Task: estimate the PBE result for rhombohedral BaCuF$_{4}$ (space group R$\bar{3}$).
Answer: volume of the conventional unit cell (hexagonal axes, 54 atoms) 901.3 Å³